formula & space group & theory & volume [Å³/atom] \\
\hline
rhombohedral VCr$_2$AlO$_6$ & R3 & r2SCAN & 9.5 \\